Calculated properties

Formula  Space group  Case  Theory  Result
ZrRhIrIn  I-4m2  -  r²SCAN  ρλ along the worst axis 106 ×10⁻¹⁶ Ω m²
Nb2GaC (niobium gallium carbide)  R3m  -  r²SCAN  R(450 nm) 47 %; R(550 nm) 50 %; R(633 nm) 50 %; R(650 nm) 50 %
cubic PbVO3  -  cell parameters taken from BaVO3  LDA+U  density of states within about 0.2 eV of the Fermi energy 0.322 states/eV per atom; spin polarization around the Fermi energy 100 %; largest on-site spin moment 1.164 μ_B
Ba4Al3TiO4(PO4)4F4  P-1  -  r²SCAN  electric field gradient (EFG) V_zz at titanium nuclei -8.93 ×10²¹ V/m²; EFG asymmetry parameter η at the Ti site 0.27; size of the Ti NMR quadrupolar coupling C_Q 53.4 MHz; frequency of the uppermost Ti NQR line 11.4 MHz